{"formula": "GaSnAsO6", "sg": "P312", "xc": "TASK", "computed TASK band gap indirectness (E_dir − E_g) [eV]": 0.05}
{"formula": "MgBeSn2P4", "sg": "I-4", "xc": "TASK", "computed TASK band gap indirectness (E_dir − E_g) [eV]": 0.12}
{"formula": "LuSnSbO6", "sg": "P312", "xc": "TASK", "computed TASK band gap indirectness (E_dir − E_g) [eV]": 0.06}
{"formula": "wurtz-stannite Cu2ZnSiS4", "xc": "TASK", "computed TASK band gap indirectness (E_dir − E_g) [eV]": 0.00}
{"formula": "Li2ZnGeO4", "sg": "Pc", "xc": "TASK", "computed TASK band gap indirectness (E_dir − E_g) [eV]": 0.00}